Computed values

| Crystal | Symmetry | Theory | Result |
|---|---|---|---|
| NbPd$_9$Zn$_2$ | P4/mmm | DFT (r2SCAN) | optical reflectivity R at 450 nm 59 %; optical reflectivity R at 550 nm 68 %; optical reflectivity R at 633 nm 66 %; optical reflectivity R at 650 nm 66 % |
| CuAuAl$_2$O$_4$ | P-6m2 | DFT (r2SCAN) | shear modulus μ 82.2 GPa; Young's modulus (Y) 216 GPa; Poisson's coefficient ν 0.31; volumetric mass density 7.46 g/cc; bulk modulus −V(∂P/∂V) 187 GPa; universal anisotropy index A^U 2.6 |
| Sr$_2$ScSbO$_6$ | Fm-3m | vdW-DF3-opt1 | effective mass of electrons 0.58 m_e |
| C$_{16}$H$_{14}$N$_4$S$_2$ | Pc | r2SCAN+rVV10 | conduction-band effective mass along b 1.3 m_e; m$_e$* (12° from a*) 1.6 m_e; m$_e$* at 12° from c 9.8 m_e |
| Ca$_2$FeN$_2$ | C2/m | DFT (r2SCAN) | single-crystal elastic constant C44 31.8 GPa; single-crystal elastic constant C55 43.9 GPa; single-crystal elastic constant C66 40.9 GPa; single-crystal elastic constant C15 15.1 GPa; single-crystal elastic constant C25 -6.5 GPa; single-crystal elastic constant C35 23.7 GPa |
| HfAgAu2 | Pmmn | DFT (r2SCAN) | electric field gradient V$_{zz}$ at Ag 2.62 ×10²¹ V/m²; silver electric field gradient (EFG) asymmetry parameter 0.19 |
| InAl$_2$As$_2$Bi | P3m1 | DFT (PBEsol) | B$_0$ 55 GPa |
| LaPd$_4$Ag$_2$ | I4/mmm | DFT (r2SCAN) | 4d-projected electron count per Ag site in the occupied bands 9.8; Ag 4d-band center vs. E$_F$ (occupied states) -4.60 eV |